DFT results

[hybrid DFT (HSE06)] Rb2NbPdS4 in Fddd, #70: calculated electronic band gap = 1.06 eV